First-principles data

r2SCAN+U gives Cu₄CoBr₆F (Cm) a calculated band gap of the insulating spin channel of 1.64 eV.
r²SCAN predicts that Ba₃EuTa₂O₉ (P3̄m1) has a calculated band gap of the insulating spin channel of 3.96 eV.
r²SCAN gives RbK₂CeF₈ (I4̄m2) a calculated band gap of the insulating spin channel of 3.35 eV.
r2SCAN+rVV10 predicts that PbCeCu₂Cl₈ (P1̄) has a calculated band gap of the insulating spin channel of 1.95 eV.
r2SCAN+U gives BaLaCr₂O₈ (C2) a calculated band gap of the insulating spin channel of 3.42 eV.
r²SCAN predicts that AgReCl6 (R-3) has a calculated band gap of the insulating spin channel of 1.56 eV.
r²SCAN predicts that perovskite CaRhO₃ (Pnma) has a calculated band gap of the insulating spin channel of 1.32 eV.
r²SCAN predicts that Yb₃Re₂O₁₀ (C2/m) has a calculated band gap of the insulating spin channel of 0.97 eV.
r²SCAN predicts that Co₂NbIn (Fm3̄m) has a calculated band gap of the insulating spin channel of 0.81 eV.